* Rh4Zn3Sb [I4/mmm]: PBEsol+DMFT electronic heat capacity coefficient γ 3.568 mJ/(mol K²)
* melt-quenched amorphous tantalum silicon aluminum oxide (Ta0.71Si0.24Al0.05O2.33): r2SCAN+rVV10 (remark: a learned potential made the glass) vibrational entropy at 300 K 2.26 k_B per atom, zero-point energy 79.9 meV/atom
* Ho6Zn23 [Fm-3m]: r²SCAN vibrational entropy (50 K) 128 J/(mol K), vibrational entropy (100 K) 415 J/(mol K), vibrational entropy (200 K) 838 J/(mol K), vibrational entropy (298 K) 1111 J/(mol K), vibrational entropy (600 K) 1607 J/(mol K), vibrational entropy (1000 K) 1975 J/(mol K)
* Ta3Ru2 [P4/mmm]: r²SCAN energy above hull 62 meV/atom, cohesive energy 7.61 eV/atom, states at Fermi level 0.80 per eV per atom, unenhanced Sommerfeld coefficient 9.40 mJ/(mol K²), density 15.29 g/cm³, formation energy with spin-orbit coupling -0.331 eV/atom